First-principles data

glaserite-type V₂ScK₃O₈; r²SCAN; convex hull distance ΔE_hull: 0.0 meV/atom; cohesive energy Ec: 5.55 eV per atom; crystallographic density Dx: 3.06 g cm⁻³
CdBeSiO₄ (space group I4̄); SevenNet-0+D3(BJ) (machine-learned potential); formation energy: -2.39 eV per atom
Ba3(PO4)2 (space group R-3m), Cl on O's site, site 6c at 0 0 0.33, in the growth that favours it most; r2SCAN with HSE06 band edges (remark: further charges may be stable); charge-state 0 formation energy (EF at the VB maximum): 3.65 eV; charge-state -1 formation energy (EF at the VB maximum): 8.21 eV
AgNaF₆ (space group R3̄); r²SCAN; shear modulus of elasticity: 9.7 GPa; modulus of elasticity in tension: 24.8 GPa; Poisson's ratio (μ): 0.28; crystallographic density Dx: 3.67 g cm⁻³; bulk modulus B: 18.6 GPa; elastic anisotropy (universal index): 4.3
ordered Hf₀.₅Zr₀.₅O₂ (space group P4̄m2), (001) surface plane, O-terminated, with Hf beneath, from the bulk band edges; HSE; E_vac − E_VBM: 9.06 eV
IrZrP (space group P2₁/m); r²SCAN; unscreened Drude ħω_p: 2.23 eV; minimum unscreened ħω_p over polarizations: 1.53 eV; lowest plasmon energy: 21.70 eV; solar energy absorption of an opaque layer: 49 %; luminous transmittance of a 10 nm thick film: 18 %; energy width ΔE of the hyperbolic window: 0.00 eV
SrMg2Ga (space group Cmcm); r²SCAN; energy width ΔE of the hyperbolic window: 0.00 eV; average interband ε₂ between 800 and 2500 nm: 23
AlTa (space group P6₃/mmc); GGA-PBEsol (remark: without LO-TO splitting); maximum zone-center phonon frequency (no LO-TO splitting): 337 cm^-1
ordered MgTe₀.₈Se₀.₂ (space group P3m1); r²SCAN; powder d_eff: 4.19 pm/V; maximum SHG coefficient d for parallel pump and harmonic polarizations: 7.11 pm/V; nonlinear optical Miller delta δM: 0.073 pm/V
MoW₂V (space group F4̄3m); r²SCAN; σ_abs/V for a small spherical nanoparticle in water at λ = 400–700 nm: 11 μm²/μm³; σ_abs/V for a small spherical nanoparticle in water at λ = 700–1350 nm: 4.0 μm²/μm³
Ta0.5Nb0.5ON (space group P21/c), random alloy; r²SCAN; average Ta–O nearest-neighbor distance: 2.07 Å; average Ta–N nearest-neighbor distance: 2.11 Å; average Nb–O nearest-neighbor distance: 2.09 Å; average Nb–N nearest-neighbor distance: 2.11 Å
ordered W₀.₈₇₅Mo₀.₁₂₅Se₂ (space group P6̄m2), absolute temperature 600 K; r2SCAN+rVV10; cubic anharmonic force as a percentage of the harmonic force at classical thermal displacements: 18; four-phonon percentage of the total scattering rate of heat-carrying phonons: 4
TaZrScO₆ (space group P4₂nm), at 15 GPa; HSE; theoretical smallest valence-to-conduction band gap at the same k-point: 4.857 eV
ordered Ga₀.₅Al₀.₅F₂ (space group C2/m); r2SCAN+rVV10; formation energy: -3.12 eV per atom
IrRuNiTi (space group Pmmm); r²SCAN; iridium 5d occupation number per atom: 7.9; occupied Ir 5d band center relative to the Fermi level: -3.38 eV
LaNiGa (space group P63/mmc), neutral Ni vacancy, 24-atom cell, from the pure elements; HSE (remark: doubtful: it includes the strain energy of another functional's geometry); energy of formation: 1.18 eV
MgCr2O4 (space group Cmcm); GGA-PBE; G_iso: 92.6 GPa; Young's modulus (isotropic average): 238 GPa; Poisson coefficient ν in the isotropic approximation: 0.283; C11: 333 GPa; C12: 107 GPa; C13: 69.2 GPa
CdBi₂O₂Se₂ (space group P4₂/nmc); r²SCAN; theoretical VBM–CBM gap: 1.37 eV
ZnPtTi₄ (space group Cmmm); GGA-PBEsol (remark: without LO-TO splitting); maximum zone-center phonon frequency (no LO-TO splitting): 314 cm^-1
MnGeCl₄ (space group C2/m); r2SCAN+rVV10 (remark: doubtful); CBM effective mass: 1.87 m0
Ga₂LiSc₂ (space group P4/mbm); HSE; bulk modulus: 65 GPa
NiLa3O (space group Pm-3m); GGA-PBEsol; density of electronic states g(E) within roughly 0.2 eV on either side of the Fermi level: 1.289 states/eV per atom
Cs6Au3Br2Cl (space group C2/m); r2SCAN+rVV10; chlorine 3p occupation number per atom: 5.8; chlorine 3p band centre (filled states only, valence band top at zero): -1.77 eV
rock-salt NaCl (space group Fm3̄m); r²SCAN; theoretical Eg (direct): 5.94 eV; vs measured: band gap 8.6 eV (298 K)
SrGe2Br6 (space group C2/m); Hartree-Fock; optical transition energy (median): 12.43 eV
SbN₂F₅ (space group Immm); r2SCAN and r2SCAN+rVV10; wavenumber of the highest-lying longitudinal polar phonon: 739 cm^-1
D024 Pd₃Zr; revPBE; cell parameter a: 5.716 Å; cell length c: 9.396 Å; vs measured: a = 5.612, c = 9.235 Å (DO24)
Sc₄COS₂ (space group P2/m); r²SCAN; wavelength of the reflectance dip: 600 nm; reflectance at the dip: 17 %
C₁₂H₁₃NO₄ (space group P1̄); r2SCAN+rVV10; bulk modulus: 12 GPa
hexagonal PrO₃H₃; r²SCAN; bulk modulus: 69 GPa
BaPdP (space group P21/c); r2SCAN+rVV10 shifted to the HSE06 gap; theoretical absorption onset relative to the band gap: 0.32 eV; direct absorption onset at α = 10 μm⁻¹: 0.94 eV; linear absorption coefficient (direct transitions, 589 nm): 33 per μm; ideal PCE at 0.5 μm absorber thickness (direct transitions only): 11.7 %
ordered In₀.₂Al₀.₈Sb (space group Imm2), H interstitial; HSE; transition level (+1/-1) above Ev: 0.58 eV; transition level (+1/-1) below Ec: 1.03 eV